Computed values

When LaInS3 (space group No. 62) is calculated with r²SCAN, the volume of the unit cell (Z = 4) is 444.0 Å³ and the volume per atom is 22.20 Å³.
When GeIrS (space group No. 14) is calculated with r²SCAN, the volume of the unit cell (12 atoms) is 199.1 Å³.